CsErP₂O₇ (space group P2₁/c), at 300 K / r2SCAN meta-GGA / lattice thermal conductivity including grain-boundary scattering (100 nm grains) 0.76 W/(m·K) / isochoric heat capacity per unit volume 1.70 MJ/(m³ K)
CoS₂O₆F₂ (space group P3̄), at 300 K / r2SCAN+U+rVV10 / lattice thermal conductivity including grain-boundary scattering (100 nm grains) 1.8 W/(m·K) / isochoric heat capacity per unit volume 2.10 MJ/(m³ K)
barytocalcite BaCa(CO₃)₂, at 300 K / r2SCAN meta-GGA / lattice thermal conductivity including grain-boundary scattering (100 nm grains) 1.2 W/(m·K) / isochoric heat capacity per unit volume 2.02 MJ/(m³ K)